formula & symmetry & theory & result \\
\hline
BaSrPb & F4̄3m & DFT-r2SCAN & density 5.041 g/cm^3; avg. NN distance r_NN 3.589 Å; lattice parameter a 8.288 Å; mean distance d_avg of the 8 nearest atoms from the Pb site 3.589 Å \\
Ba₈Ag₃Au₂ & Cmmm & DFT-r2SCAN & net magnetic moment μ 0.0 μB per atom \\
Fd3̄m MgAl₂O₄ (111)/R3̄ La₄Ti₃O₁₂ (0001) interface & - & r²SCAN+rVV10 & work of separation W_sep 3.26 J m⁻²; shortest film–substrate distance 1.83 Å; interface dipole -0.98 eV \\
NiGaSn & F4̄3m & DFT-r2SCAN & unscreened plasma frequency 7.4 eV; rms electron speed at E_F 1.07 ×10⁶ m/s; total density of states at E_F (spin up + spin down) 0.31 per eV per atom; Eliashberg coupling constant λ 0.34; electron–phonon transport coupling constant λ_tr 0.34; phonon energy at which the cumulative transport electron-phonon coupling reaches half its total 17 meV \\